First-principles data

When Hf₂ZnAl (P4/mmm, #123) is calculated with DFT-r2SCAN, the crystallographic density Dx is 10.30 g cm⁻³, the nearest-neighbor distance averaged over all atoms is 2.908 Å, the a-axis length is 3.008 Å, the unit cell dimension c is 8.006 Å and the smallest separation between any zinc atom and another atom is 2.895 Å. We ran optB86b-vdW on Rh₇Co (Fm3̄m, #225) (remark: not the ground state) and found that its magnetic moment is 0.39 μB/atom. When Cr₂V₂OF₆ (Fd3̄m, #227) is calculated with r2SCAN+U, the size of the V NMR quadrupolar coupling CQ is 3.50 MHz, the highest NQR transition frequency for V is 0.750 MHz, the O-site Vzz is -0.05 ×10²¹ V/m², the O quadrupolar asymmetry parameter ηQ is 0.00, the size of the O NMR quadrupolar coupling CQ is 0.031 MHz and the highest NQR transition frequency for O is 0.009 MHz. We ran DFT-r2SCAN on Ba2Sr2Mg (I4/mmm) and found that its computed bandgap energy is 0.00 eV. We ran DFT-HSE06 on Er2MgSe4 (Fd-3m) (remark: 4f levels left out) and found that its computed minimum direct band gap is 2.18 eV. When Sc₂CoPd (Fm3̄m, #225) is calculated with DFT-r2SCAN, the mean Bader basin volume V_Bader of Sc is 10.8 Å³, the mean Bader basin volume V_Bader of Co is 20.6 Å³ and the mean Bader basin volume V_Bader of Pd is 25.5 Å³. We ran r2SCAN with HSE06 band edges on Cu₂Ga₂SeS₃ (C2, #5) and found that its p-type Fermi-level pinning energy relative to the valence band maximum is -0.24 eV and its n-type pinning energy below the conduction band minimum is 0.65 eV. We ran r2SCAN+rVV10 with HSE06 band edges on Pnma LaAsTe(101) on Fm-3m KCl(100) and found that its valence-band edge of LaAsTe above that of KCl is 3.77 eV and its conduction-band edge of LaAsTe above that of KCl is -2.37 eV. When CsOsC₃O₃Cl₃ (P2₁/c, #14) is calculated with DFT-r2SCAN, the average Bader charge of Cs is 0.90 e, the average Bader charge of Os is 1.35 e, the average Bader charge of C is 1.05 e, the average Bader charge of O is -1.17 e and the average Bader charge of Cl is -0.63 e. We ran DFT-HSE06 on Sr₂CaPbTe₄ (P2/m, #10) (+1.5% uniaxial strain along [001]) and found that its softest optical mode frequency at q = 0 (negative if unstable) is 41.18 cm^-1. When Cs₂Ti₆O₁₃ (C2/m, #12) is calculated with DFT-r2SCAN, the average volume per atom is 13.5 Å³ per atom. When In replacing Ni (In_Ni) in O1-NiO₂ (P3̄m1, #164) (1 in 9) is calculated with r2SCAN+D3(BJ), the net spin magnetization integrated over the cell is 1 μB and the largest atomic spin magnetic moment is 0.162 μB. We ran DFT-r2SCAN on V2AlN (P63/mmc) and found that its unscreened free-carrier plasma energy ħω_p is 2.65 eV, its lowest plasmon frequency is 16.11 eV, its percentage of solar radiation absorbed by an opaque slab is 46 %, its VLT (10 nm film) is 24 % and its mean imaginary part of the interband dielectric function from 800 to 2500 nm is 33. We ran r2SCAN+rVV10 on BaGa₄Se₇ (Pc, #7) and found that its E_coh is 3.80 eV/atom. We ran DFT-PBEsol on MgZn₂Se₂Te (Cm, #8) and found that its average volume per atom is 25.5 Å³ per atom. When C₆H₁₂MnN₈O₄ (P1̄, #2) is calculated with r2SCAN+rVV10, the average on-site IFC (Mn) is 159 N/m, the average on-site IFC (C) is 814 N/m, the average on-site IFC (O) is 418 N/m, the average on-site IFC (N) is 718 N/m and the average on-site IFC (H) is 230 N/m. We ran DFT-r2SCAN on Zr2Ni4GaAl (P-3m1) and found that its Zr-site Vzz is -6.06 ×10²¹ V/m², its Zr quadrupolar asymmetry parameter ηQ is 0.00, its size of the Zr NMR quadrupolar coupling CQ is 25.8 MHz, its highest NQR transition frequency for Zr is 7.73 MHz, its Ga-site Vzz is 10.8 ×10²¹ V/m² and its Ga quadrupolar asymmetry parameter ηQ is 0.00. When Cs5K3S2Se2 (Cm) (+2.4% uniaxial strain along [100]) is calculated with DFT-PBEsol, the average volume per atom is 41.9 Å³ per atom. When La3Zn3In2 (Cmcm) is calculated with DFT-r2SCAN, the N(EF) is 0.63 per eV per atom. We ran WC on PbSi₄O₉ (C2, #5) (remark: doubtful: it includes the strain energy of another functional's geometry) and found that its formation enthalpy is -2.51 eV/atom. We ran DFT-r2SCAN on MgCdPtO₄ (P1, #1) and found that its magnetic moment is 0.00 μB/atom. We ran r2SCAN+rVV10 on Cu₂Ga₂Se₇Cl₈ (C2/c, #15) and found that its band center ε_4p − E_VBM of occupied Se states is -3.28 eV, its chlorine 3p occupation number per atom is 5.4 and its band center ε_3p − E_VBM of occupied Cl states is -3.17 eV. When Tc replacing Re (Tc_Re) in Ba₂CaReO₆ (I4/m, #87) (1 in 4) is calculated with rev-vdW-DF2, the density of states within about 0.4 eV of the Fermi energy is 0.442 states/eV per atom. We ran HSE06 with spin–orbit coupling on Ge/Ge0.875Sn0.125 on Ge(001) and found that its computed band gap of Ge is 0.716 eV.